r²SCAN predicts that YRhIn [P-62m, #189] has a rigidity modulus of 31.3 GPa, a modulus of elasticity in tension of 85.5 GPa, a Poisson coefficient of 0.37, a ρ of 8.03 g/cm3, a bulk modulus B of 106 GPa and a universal elastic anisotropy index of 0.49.
r²SCAN predicts that Ta2Co2GeSi [P-4m2, #115] has a rigidity modulus of 121 GPa and a modulus of elasticity in tension of 304 GPa.
In experiments on TiO2 (I41/amd), the density is 3.9 g/cm³ (anatase, theoretical density) and the bulk modulus is 179 GPa (anatase). In experiments on TiO2 (rutile, P42/mnm), the shear modulus is 112.04 GPa (single crystal, 298 K, Hill average from single-crystal constants, ultrasonic pulse), the Young's modulus is 290 GPa and the Poisson's ratio is 0.28. r²SCAN gives anatase TiO2 a rigidity modulus of 61.8 GPa, a modulus of elasticity in tension of 168 GPa, a Poisson coefficient of 0.36, a ρ of 3.88 g/cm3, a bulk modulus B of 190 GPa and a universal elastic anisotropy index of 0.57.
r²SCAN+rVV10 predicts that Mg11HgAs8 [Cc] has a rigidity modulus of 29 GPa and a modulus of elasticity in tension of 73 GPa.
r²SCAN gives VW5Mo6 [Immm, #71] a rigidity modulus of 137 GPa, a modulus of elasticity in tension of 355 GPa, a Poisson coefficient of 0.29, a ρ of 13.8 g/cm3, a bulk modulus B of 287 GPa and a universal elastic anisotropy index of 0.15.
r²SCAN predicts that Cr4GaC2As [P63/mmc] has a rigidity modulus of 91 GPa and a modulus of elasticity in tension of 227 GPa.
r²SCAN predicts that MnCoNiGa [F-43m, #216] has a rigidity modulus of 95.8 GPa, a modulus of elasticity in tension of 244 GPa, a Poisson coefficient of 0.27, a ρ of 8.51 g/cm3, a bulk modulus B of 180 GPa and a universal elastic anisotropy index of 1.2.
r²SCAN gives La18Co28In3 [I4/mmm] a rigidity modulus of 22.9 GPa, a modulus of elasticity in tension of 62.0 GPa, a Poisson coefficient of 0.35, a ρ of 7.42 g/cm3, a bulk modulus B of 70.9 GPa and a universal elastic anisotropy index of 0.44.
r²SCAN predicts that Zn2HfF8 [C2/m, #12] has a rigidity modulus of 26.1 GPa, a modulus of elasticity in tension of 69.9 GPa, a Poisson coefficient of 0.34, a ρ of 5.53 g/cm3, a bulk modulus B of 67.2 GPa and a universal elastic anisotropy index of 2.5.
r²SCAN gives LuO(OH) [P21/m, #11] a rigidity modulus of 68 GPa and a modulus of elasticity in tension of 172 GPa.
r²SCAN predicts that HfRh2Sn2 [Pmmn, #59] has a rigidity modulus of 42.3 GPa, a modulus of elasticity in tension of 115 GPa, a Poisson coefficient of 0.36, a ρ of 10.6 g/cm3, a bulk modulus B of 142 GPa and a universal elastic anisotropy index of 0.74.
r²SCAN+U+rVV10 predicts that FeWCl6 [P-31m, #162] has a rigidity modulus of 8 GPa and a modulus of elasticity in tension of 21 GPa.
r²SCAN predicts that NbNiSn [F-43m, #216] has a rigidity modulus of 70.2 GPa, a modulus of elasticity in tension of 183 GPa, a Poisson coefficient of 0.30, a ρ of 8.42 g/cm3, a bulk modulus B of 156 GPa and a universal elastic anisotropy index of 0.02.
r²SCAN gives Pd2AgTe [Fm-3m, #225] a rigidity modulus of 23.7 GPa, a modulus of elasticity in tension of 67.0 GPa, a Poisson coefficient of 0.41, a ρ of 10.5 g/cm3, a bulk modulus B of 123 GPa and a universal elastic anisotropy index of 2.8.
r²SCAN+U gives Ca2SnVO6 [P21/c, #14] a rigidity modulus of 92.9 GPa, a modulus of elasticity in tension of 237 GPa, a Poisson coefficient of 0.28, a ρ of 4.95 g/cm3, a bulk modulus B of 176 GPa and a universal elastic anisotropy index of 0.06.
r²SCAN predicts that Ta4NbCr [P4/mmm, #123] has a rigidity modulus of 62.7 GPa, a modulus of elasticity in tension of 170 GPa, a Poisson coefficient of 0.35, a ρ of 14.2 g/cm3, a bulk modulus B of 194 GPa and a universal elastic anisotropy index of 0.06.
r²SCAN+U gives CrSb(SeO3)4 [P21/c, #14] a rigidity modulus of 32.6 GPa, a modulus of elasticity in tension of 79.3 GPa, a Poisson coefficient of 0.22, a ρ of 4.36 g/cm3, a bulk modulus B of 46.5 GPa and a universal elastic anisotropy index of 1.6.
r²SCAN predicts that BaCaCuF7 [P21/c, #14] has a rigidity modulus of 24.5 GPa, a modulus of elasticity in tension of 64.7 GPa, a Poisson coefficient of 0.32, a ρ of 4.45 g/cm3, a bulk modulus B of 58.9 GPa and a universal elastic anisotropy index of 0.84.
r²SCAN+rVV10 gives AuAsS [P21, #4] a rigidity modulus of 12 GPa and a modulus of elasticity in tension of 32 GPa.
r²SCAN gives ZrTiInN [P-3m1, #164] a rigidity modulus of 93.8 GPa, a modulus of elasticity in tension of 231 GPa, a Poisson coefficient of 0.23, a ρ of 6.97 g/cm3, a bulk modulus B of 143 GPa and a universal elastic anisotropy index of 0.03.
r²SCAN predicts that La2Pd5Si2 [P4/mmm, #123] has a rigidity modulus of 41 GPa and a modulus of elasticity in tension of 112 GPa.
r²SCAN+rVV10 predicts that Ra2NH [P-3m1] has a rigidity modulus of 18.5 GPa, a modulus of elasticity in tension of 46.5 GPa, a Poisson coefficient of 0.26, a ρ of 7.86 g/cm3, a bulk modulus B of 31.2 GPa and a universal elastic anisotropy index of 0.65.
r²SCAN predicts that La3AgAu [Cmcm] has a rigidity modulus of 20.1 GPa, a modulus of elasticity in tension of 52.5 GPa, a Poisson coefficient of 0.31, a ρ of 8.07 g/cm3, a bulk modulus B of 44.7 GPa and a universal elastic anisotropy index of 0.11.
r²SCAN gives CaScMg2Au4 [R-3m, #166] a rigidity modulus of 25.0 GPa, a modulus of elasticity in tension of 67.5 GPa, a Poisson coefficient of 0.35, a ρ of 9.78 g/cm3, a bulk modulus B of 72.8 GPa and a universal elastic anisotropy index of 0.64.